DFT results

KHf$_4$Ta$_5$C$_8$Sb$_2$ (R$\bar{3}$m) by r2SCAN => unit cell volume (hexagonal axes) 849.6 Å³, number of formula units Z 3
FePt$_2$Co (P4/mmm) by PET-OMat-S (machine-learned potential) => cell volume V (Z = 1) 52.39 Å³
HfPd$_9$Ga$_2$ (P4/mmm) by HISS => unit cell volume (Z = 1) 180.6 Å³, volume per atom 15.05 Å³
KS$_9$ (C2) by r2SCAN+rVV10 => volume of the unit cell 1121 Å³, number of formula units Z 4, volume per atom 28.03 Å³
KSeO$_2$Cl (P2$_1$/m) by r2SCAN+rVV10 => volume of the conventional unit cell 212.6 Å³, number of formula units Z 2
Y5Si3 (P63/mcm) by PBEsol => cell volume 381.9 Å³, number of formula units Z 2
KAgCaF6 (R-3) by r2SCAN => unit cell volume (hexagonal axes) 928.8 Å³, number of atoms in the cell 54
Fe2Ni3 (Immm) by PET-OMat-S (machine-learned potential) => volume of the conventional unit cell 111.4 Å³, number of atoms in the cell 10
LaRhCuSn$_2$ (P2$_1$/m) by r2SCAN => unit cell volume (Z = 2) 217.8 Å³
Rb3Ba2CeO6 (C2/m) by r2SCAN => unit cell volume 496.8 Å³, number of formula units Z 2
Fe$_3$Pd$_8$ (C2/m) by r2SCAN => conventional cell volume (Z = 2) 315.5 Å³
Ta$_4$Mo (R$\bar{3}$m) by r2SCAN => volume of the unit cell (hexagonal axes) 262.2 Å³, number of formula units Z 3, volume per atom 17.48 Å³
Ta$_3$As$_2$Te$_2$ (R3m) by r2SCAN => volume of the conventional unit cell (hexagonal axes, Z = 3) 459.5 Å³
Cu3Zn2Ga3S8 (P-4) by r2SCAN => conventional cell volume 301.1 Å³, number of atoms in the cell 16
Pt$_5$CuSi (P4/mmm) by r2SCAN => volume of the conventional unit cell (Z = 1) 104.8 Å³
NaYAs$_2$O$_7$ (C2) by SevenNet-l3i5 (machine-learned potential) => cell volume 331.6 Å³, number of formula units Z 2
NiCuIn$_4$ (I422) by PBEsol => unit-cell volume 221.7 Å³, number of atoms in the cell 12
BiI$_3$ (P$\bar{3}$) by PBE+D3(BJ) => cell volume (24 atoms) 1083 Å³
Mn$_6$InSnC$_2$ (P4/mmm) by SevenNet-0 (machine-learned potential) => conventional cell volume (Z = 1) 120.4 Å³
CaLa$_5$Te$_6$ (C2/m) by r2SCAN+rVV10 => volume of the conventional unit cell (Z = 2) 801.6 Å³
ScIn2Se4 (R-3m) by r2SCAN+rVV10 => volume of the conventional unit cell (hexagonal axes, 21 atoms) 574.6 Å³
BaMgBiTaO$_6$ (F$\bar{4}$3m) by LDA => unit cell volume 498.9 Å³, number of formula units Z 4
Cu$_2$In (Pnma) by PBEsol => conventional cell volume (Z = 4) 173.2 Å³
Zr2AuGa (P4/mmm) by r2SCAN => unit cell volume 76.00 Å³, number of formula units Z 1